First-principles data

With r2SCAN, we obtain for La2ZnHfO6 (R-3) a computed band gap of 4.44 eV.
With PBEsol+D3(BJ), we obtain for MgZn2In2Se6 (No. 1) ((100) in-plane biaxial strain of +2%) a computed band gap of 0.87 eV.
With LDA, we obtain for MoPtAgAl (F-43m) a computed band gap of 0.00 eV.
Calculations on La4Cu6MgS10 (No. 2) with HSE06 yield a computed band gap of 2.51 eV.
Calculations on Ag2Ga2Se3Te (No. 160) with HISS yield a computed band gap of 0.00 eV.
With r2SCAN+rVV10, we obtain for K2PbCd2Te4 (No. 12) a computed band gap of 1.40 eV.
With HISS, we obtain for NaGeP (No. 186) a computed band gap of 1.43 eV.
As measured, SnS2 (berndtite, P-3m1) has a band gap of 2.1 eV. Calculations on SnS2 (No. 227) with TASK yield a computed band gap of 2.05 eV.